Q: What does DFT (r2SCAN) give for cubic BMn3Rh [Pm-3m]?
A: The maximum local moment m_max is 3.13 μB, the saturation magnetisation μ_0M_s is 0.00 T, the absolute spin polarisation at the Fermi level is 0.00 % and the energy by which FM order is favored over the best competing order is -72 meV per magnetic atom.

Q: What does DFT (r2SCAN) give for La4YSc3Se8 [R-3m]?
A: The interband contribution to ε2 at 3 eV is 1.6 and the interband contribution to ε2 at 5 eV is 7.6.